DFT results

| compound | space group | method | remark | result |
|---|---|---|---|---|
| tetragonal Ni-Zr compound NiZr | I4/mmm, no. 139 | EAM (force field) | doubtful | unit cell volume (Z = 16) 500.6 Å³ |
| trigonal Sn$_3$STe$_2$ | P-3m1, no. 164 | PBE+U | - | unit cell volume 179.6 Å³; number of atoms in the cell 6 |